compound & symmetry & system & method & remark & result \\
\hline
Ho₂Co₃Ge₅ & C2/c & - & r2SCAN & - & Fermi-level DOS projected onto Ho 5d orbitals (per eV per Ho atom) 0.39; Fermi-level DOS projected onto Co 3d orbitals (per eV per Co atom) 0.70; Fermi-level DOS projected onto Ge 4s orbitals (per eV per Ge atom) 0.022; Fermi-level DOS projected onto Ge 4p orbitals (per eV per Ge atom) 0.19 \\
Al₃SbTe₃ & Amm2 & - & r²SCAN+rVV10 & - & compression modulus 31 GPa \\
Ba₃Ru₂O₉ & R3̄c & - & r2SCAN & - & Δa/a (%) per 1% ΔV/V 0.27; percent c-axis strain at 1% volumetric strain 0.47 \\
AsSeS & C2/m & - & r²SCAN+D4 & - & modulus of rigidity (G) 13 GPa; elastic modulus (E) 34 GPa \\
NaCl-type terbium arsenide & - & n-type carriers & r²SCAN with spin–orbit coupling & The undoped crystal's own electrons and holes change the coefficient by 10 μV/K or more up to 10²⁰ per cm³ at 300 K, up to 10²¹ at 600 K and up to 10²¹ at 900 K, and the second set's often at heavier doping and lower temperature too. Those values hang on the overlap, and on giving electrons and holes the same relaxation time. r2SCAN can close a real gap. In the DFT code and without spin-orbit coupling, HSE06 gives these bands no gap & (S²σ/τ)_max at T = 300 K 1.9 ×10¹⁰ W/(m K² s); (S²σ/τ)_max at T = 600 K 7.4 ×10¹⁰ W/(m K² s); (S²σ/τ)_max at T = 900 K 16 ×10¹⁰ W/(m K² s) \\
PdZnAl & I4mm & - & r2SCAN & - & compression modulus 141 GPa \\
Sr₂RhPdBi₄ & Amm2 & - & r²SCAN+rVV10 & - & Fermi-level DOS projected onto Sr 4d orbitals (per eV per Sr atom) 0.24; Fermi-level DOS projected onto Rh 4d orbitals (per eV per Rh atom) 0.54; Fermi-level DOS projected onto Pd 4d orbitals (per eV per Pd atom) 0.21; Fermi-level DOS projected onto Bi 6s orbitals (per eV per Bi atom) 0.035; Fermi-level DOS projected onto Bi 6p orbitals (per eV per Bi atom) 0.37 \\
YTh₃In₂ & Fmm2 & - & r2SCAN & - & magnetization M 0.0 μB per atom \\
ordered MgSe₀.₇₅Te₀.₂₅ & Cm & - & PBEsol & - & Hill-averaged shear modulus GH 13.35 GPa; Hill-averaged Young's modulus 36.36 GPa; Poisson's ratio (Voigt–Reuss–Hill average) 0.361; longitudinal acoustic velocity (polycrystalline average) 4.227 km/s; polycrystalline shear wave velocity 1.969 km/s \\
BaSr₂Al₆ & P6/mmm & - & r2SCAN & - & modulus of rigidity (G) 29.0 GPa; elastic modulus (E) 70.4 GPa; Poisson's ratio ν 0.22; theoretical density 2.97 g/cc; hydrostatic bulk modulus 40.0 GPa; universal anisotropy index (5G_V/GR + KV/KR − 6) 0.25 \\
NaCr5Se8 & C2/m & - & r²SCAN shifted to the HSE06 gap & - & 589 nm refractive index for polarization 19° off the c-axis 2.68; refractive index along the b axis at 589 nm 3.24; n(589 nm) at 36° from the a axis 3.62 \\
NbSe₂Cl₂ & - & 2D sheet, in-plane uniaxial ε = +1%, ⊥ shortest lattice translation & PBEsol+DMFT & - & highest long-lived on-site d-electron moment in the paramagnetic (PM) phase 0.037 μB; maximum instantaneous local moment of a d shell 1.579 μB \\